compound	space group	functional	result
trigonal W2RuPd2Si4	P3m1, no. 156	DFT-PBEsol	unit cell volume (9 atoms) 145.5 Å³
tetragonal K4Nb12O19	I4/mmm, no. 139	DFT-r2SCAN	unit cell volume (70 atoms) 944.3 Å³
monoclinic LuAlNb2O8	Cm, no. 8	DFT-HSE06	unit cell volume (Z = 2) 318.8 Å³
ZrTi2NbGe2	P4mm	DFT-r2SCAN	unit cell volume 103.2 Å³; number of atoms in the cell 6
SrNiAsH2	P-6m2	DFT-r2SCAN	unit cell volume (Z = 1) 68.80 Å³
orthorhombic C11H12Au2Cl8N2	Ima2, no. 46	r²SCAN+rVV10	unit cell volume (Z = 4) 1981 Å³
rhombohedral LiMgF3	R3c, no. 161	r²SCAN0	unit cell volume (hexagonal axes, Z = 6) 289.8 Å³
BiNbO4	I41/a	DFT-r2SCAN	unit cell volume (24 atoms) 321.3 Å³
BaPtZnAl2	I4mm	DFT-PBEsol	unit cell volume (Z = 2) 211.5 Å³; volume per atom 21.15 Å³
orthorhombic Sr4GaTaO8	Cmmm, no. 65	DFT-r2SCAN	unit cell volume (28 atoms) 390.0 Å³
Cs2AuH5	I4mm	PBEsol+D4	unit cell volume 343.1 Å³; number of atoms in the cell 16
orthorhombic BaHgS2	Pmc21, no. 26	r²SCAN0	unit cell volume 452.2 Å³; number of formula units Z 4; volume per atom 28.26 Å³
Pt5CuSi	P4/mmm	PET-OMat-S (machine-learned potential)	unit cell volume (Z = 1) 107.0 Å³
orthorhombic Ga5P3Se3	Pmm2, no. 25	r²SCAN+rVV10	unit cell volume (11 atoms) 242.8 Å³
zincblende AlSb	-	DFT-PBEsol	unit cell volume 233.3 Å³; number of formula units Z 4
trigonal NaNiInF6	P321, no. 150	PBE+U	unit cell volume (27 atoms) 360.2 Å³
diopside (CaMgSi2O6)	C2/c, no. 15	HSE06+D3	unit cell volume 428.8 Å³; number of formula units Z 4; volume per atom 10.72 Å³
rhombohedral NaInO2	R-3m, no. 166	DFT-r2SCAN	unit cell volume (hexagonal axes) 148.4 Å³; number of formula units Z 3
Cs4KCuO2S	P4/mmm	r²SCAN+rVV10	unit cell volume (Z = 1) 294.6 Å³; volume per atom 32.73 Å³
Cu3Au-type PtNi3	-	rev-vdW-DF2	unit cell volume 47.82 Å³; number of formula units Z 1; volume per atom 11.96 Å³
trigonal HfSnC2	P3m1, no. 156	DFT-PBE	unit cell volume 194.4 Å³; number of formula units Z 3
cubic Rb2TeBr6	-	PET-OMat-S (machine-learned potential)	unit cell volume 1378 Å³; number of atoms in the cell 36
tetragonal NiPd4	I4/mmm, no. 139	DFT-r2SCAN	unit cell volume (10 atoms) 141.6 Å³
tetragonal MgIn9Bi2	P4/mmm, no. 123	DFT-r2SCAN	unit cell volume (Z = 1) 325.4 Å³